Calculated properties

Task: estimate the r2SCAN result for CSi<sub>7</sub>Sn<sub>8</sub> (R3m).
Answer: lattice constant a 4.168 Å, lattice constant c 82.36 Å, density 4.656 g/cm³ and mean distance to the nearest neighbour 2.481 Å